At the DFT-PBE level, In2Al2PAs3 (Pmm2) shows a volume of the conventional unit cell of 206.1 Å³ and a number of formula units Z of 1.
According to DFT-PBEsol, Ga1 H1 K1 P1 (P3m1, trigonal) has a cell volume V of 78.19 Å³, a number of atoms in the cell of 4 and a volume per atom of 19.55 Å³.
At the DFT-PBEsol level, Al6 B1 In1 N8 (P3m1, trigonal) shows a cell volume V (Z = 1) of 168.1 Å³.
At the DFT-PBEsol level, Ba₂Mg₃O₅ (barium magnesium oxide) (Immm, orthorhombic) shows a unit-cell volume (20 atoms) of 281.7 Å³.
According to DFT-HSE06, Cu2 Se2 Si1 Te2 Zn1 (Fmm2, orthorhombic) has a unit cell volume of 773.3 Å³ and a number of atoms in the cell of 32.
According to GFN1-xTB (tight binding), Pb4 S1 Se2 Te1 (Cm, monoclinic) has a cell volume V of 418.5 Å³ and a number of formula units Z of 2.
At the DFT-PBE level, LuPdTl intermetallic (P-62m, hexagonal) shows a unit cell volume (Z = 3) of 196.4 Å³ and a volume per atom of 21.82 Å³.
At the r2SCAN+rVV10 level, Mn2ZrN2 (C2/m) shows a unit-cell volume of 121.3 Å³ and a number of atoms in the cell of 10.
According to r2SCAN+U, Ca3 Cu1 Fe12 O48 Ti16 (Cm, monoclinic) has a cell volume (160 atoms) of 1670 Å³.
At the DFT-PBE level, YInN₂ (yttrium indium nitride) (R-3m, rhombohedral) shows a unit cell volume (hexagonal axes) of 165.8 Å³ and a number of atoms in the cell of 12.
At the DFT-PBE level, Ni (I4/mmm, tetragonal) shows a volume of the unit cell of 21.64 Å³ and a number of atoms in the cell of 2.
At the PET-OMAD-S (machine-learned potential) level, MgMoO4 (Cmcm) shows a cell volume V (Z = 4) of 314.8 Å³ and a volume per atom of 13.12 Å³.
According to r2SCAN+D4, C1 Hg1 N2 (P2₁/c, monoclinic) has a volume of the conventional unit cell (Z = 4) of 244.5 Å³.
According to DFT-r2SCAN, As1 Fe1 N1 Th1 (P4/nmm, tetragonal) has a cell volume (Z = 2) of 145.0 Å³ and a volume per atom of 18.13 Å³.
According to PET-OMat-S (machine-learned potential), Pb5S4Te (P-1) has a cell volume of 286.5 Å³ and a number of atoms in the cell of 10.
At the DFT-r2SCAN level, triclinic Sr₂V₂O₇ shows a volume of the unit cell of 639.8 Å³ and a number of formula units Z of 4.
According to DFT-r2SCAN, Ni8Mn4OS11 (P63mc) has a unit-cell volume (Z = 2) of 701.8 Å³ and a volume per atom of 14.62 Å³.
According to DFT-PBEsol, As3 Bi1 In4 (P-43m, cubic) has a unit-cell volume of 244.0 Å³ and a number of atoms in the cell of 8.
According to DFT-r2SCAN, Ba₇Pd₄Au intermetallic (Cm, monoclinic) has a cell volume V of 902.2 Å³, a number of atoms in the cell of 24 and a volume per atom of 37.59 Å³.
At the DFT-PBE level, V5Ga3 (I4/mcm) shows a conventional cell volume (Z = 4) of 449.3 Å³ and a volume per atom of 14.04 Å³.
According to Stillinger-Weber (force field), CdHg2ZnTe3S (Pm) has a cell volume V of 238.8 Å³ and a number of formula units Z of 1.
At the r2SCAN+U level, MnFeO₄ (manganese iron oxide) (Pmn2₁, orthorhombic) shows a volume of the conventional unit cell of 124.2 Å³ and a number of atoms in the cell of 12.
According to DFT-r2SCAN, Ti₄Tc₂O (titanium technetium oxide) (Fd-3m, cubic) has a volume of the conventional unit cell (112 atoms) of 1559 Å³ and a volume per atom of 13.92 Å³.
According to PET-OMat-S (machine-learned potential), Fe2InGa3Se8 (C2) has a volume of the conventional unit cell (28 atoms) of 721.0 Å³.